DFT-r2SCAN predicts that N6Pm2PuSm3 (#12) has a site moments without 4f moments (Pu) of 3.97 μB.